{"compound": "Hg5Pt3Rb", "space_group": "P6/mmm", "method": "r2SCAN meta-GGA", "calculated density [g/cm3]": 13.38, "atomisation energy per atom [eV/atom]": 2.43, "DOS at the Fermi level [per eV per atom]": 0.40}
{"compound": "CaLiSb", "space_group": "Pnma", "method": "r2SCAN meta-GGA", "calculated density [g/cm3]": 3.80, "atomisation energy per atom [eV/atom]": 3.18}
{"compound": "Cd2Zr6O", "space_group": "Fm-3m", "method": "r2SCAN meta-GGA", "calculated density [g/cm3]": 7.26, "atomisation energy per atom [eV/atom]": 5.02, "DOS at the Fermi level [per eV per atom]": 0.786}
{"compound": "NaLi2Sb", "space_group": "Fm-3m", "method": "r2SCAN+rVV10", "calculated density [g/cm3]": 3.38, "energy relative to the most stable decomposition products [meV per atom]": -15, "atomisation energy per atom [eV/atom]": 2.49}
{"compound": "BaSrZr2O6", "space_group": "I-42m", "method": "r2SCAN meta-GGA", "calculated density [g/cm3]": 5.81, "energy relative to the most stable decomposition products [meV per atom]": 14, "atomisation energy per atom [eV/atom]": 6.81}
{"compound": "NaGeAsO5", "space_group": "P1", "method": "r2SCAN meta-GGA", "calculated density [g/cm3]": 4.72, "energy relative to the most stable decomposition products [meV per atom]": 35, "atomisation energy per atom [eV/atom]": 4.43}
{"compound": "Th2OCl", "space_group": "P-3m1", "method": "r2SCAN+rVV10", "calculated density [g/cm3]": 9.31, "energy relative to the most stable decomposition products [meV per atom]": 281, "atomisation energy per atom [eV/atom]": 6.35, "DOS at the Fermi level [per eV per atom]": 0.42}
{"compound": "ScO2H2Br", "space_group": "P42212", "method": "r2SCAN+rVV10", "calculated density [g/cm3]": 3.40, "energy relative to the most stable decomposition products [meV per atom]": 39, "atomisation energy per atom [eV/atom]": 4.73}
{"compound": "Mo2RbCsF6", "space_group": "F-43m", "method": "r2SCAN+U", "calculated density [g/cm3]": 4.52}
{"compound": "MoW2", "space_group": "P-3m1", "method": "DFT (PBEsol)", "calculated density [g/cm3]": 16.48, "average distance from each atom to its closest neighbor [Å]": 2.724, "unit cell dimension a [Å]": 4.451, "c [Å]": 2.724, "average nearest-neighbor distance at the 8-coordinate Mo site [Å]": 2.724}
{"compound": "Au3La2Sb", "space_group": "Pmm2", "method": "r2SCAN meta-GGA", "calculated density [g/cm3]": 10.64, "atomisation energy per atom [eV/atom]": 4.41, "DOS at the Fermi level [per eV per atom]": 0.45}
{"compound": "NiPdTe", "space_group": "P4/nmm", "method": "r2SCAN meta-GGA", "calculated density [g/cm3]": 9.59, "atomisation energy per atom [eV/atom]": 3.84, "DOS at the Fermi level [per eV per atom]": 0.72}
{"compound": "Bi2Ir3Zr3Sb", "space_group": "Imm2", "method": "r2SCAN+D4", "calculated density [g/cm3]": 11.80, "energy relative to the most stable decomposition products [meV per atom]": -1}
{"compound": "SrLi2Si2", "space_group": "I4/mmm", "method": "DFT (PBE)", "calculated density [g/cm3]": 2.47, "energy relative to the most stable decomposition products [meV per atom]": 57, "atomisation energy per atom [eV/atom]": 3.10, "DOS at the Fermi level [per eV per atom]": 0.39}
{"compound": "beta-SrCN2", "space_group": "R-3m", "method": "r2SCAN+rVV10", "calculated density [g/cm3]": 3.12, "energy relative to the most stable decomposition products [meV per atom]": -391, "atomisation energy per atom [eV/atom]": 5.82}
{"compound": "Bi2Ge2Sb2Te5", "space_group": "R-3m", "method": "DFT (PBE)", "calculated density [g/cm3]": 6.83, "energy relative to the most stable decomposition products [meV per atom]": 23, "atomisation energy per atom [eV/atom]": 2.85, "DOS at the Fermi level [per eV per atom]": 0.018}
{"compound": "UPS", "space_group": "P4/nmm", "method": "DFT (PBEsol)", "calculated density [g/cm3]": 9.35, "DOS at the Fermi level [per eV per atom]": 1.89}
{"compound": "K3Na3(NO2)Br5", "space_group": "P1", "method": "r2SCAN meta-GGA", "calculated density [g/cm3]": 2.83, "energy relative to the most stable decomposition products [meV per atom]": 32}
{"compound": "CsPt2ScTe6", "space_group": "P-31m", "method": "r2SCAN+rVV10", "calculated density [g/cm3]": 6.00, "energy relative to the most stable decomposition products [meV per atom]": 105, "atomisation energy per atom [eV/atom]": 3.97}
{"compound": "CrSrF4", "space_group": "P4/mmm", "method": "r2SCAN+U", "calculated density [g/cm3]": 3.69, "energy relative to the most stable decomposition products [meV per atom]": 85, "experiment": "CrSrF4 (I-4c2): density 4.11 g/cm³ (direct density measurement)"}
{"compound": "HfNaCsSe3", "space_group": "Cmcm", "method": "r2SCAN+rVV10", "calculated density [g/cm3]": 4.98, "atomisation energy per atom [eV/atom]": 4.32}
{"compound": "CeCoSiH", "space_group": "P4/nmm", "method": "r2SCAN meta-GGA", "calculated density [g/cm3]": 6.53, "energy relative to the most stable decomposition products [meV per atom]": 4, "atomisation energy per atom [eV/atom]": 4.61, "DOS at the Fermi level [per eV per atom]": 0.68}
{"compound": "NbVI6", "space_group": "P2/m", "method": "r2SCAN+rVV10", "calculated density [g/cm3]": 5.44, "energy relative to the most stable decomposition products [meV per atom]": 86, "atomisation energy per atom [eV/atom]": 3.15, "DOS at the Fermi level [per eV per atom]": 0.22}
{"compound": "Mn(SeO3)2", "space_group": "P21/c", "method": "r2SCAN+U+rVV10", "calculated density [g/cm3]": 4.21}